Simulation summary

crystal	space group	theory	edge wavenumber ratio ν_high/ν_low for the first gap in the r2SCAN lattice vibration spectrum (1 in the absence of a gap)
Au	Fm-3m	r²SCAN, harmonic	1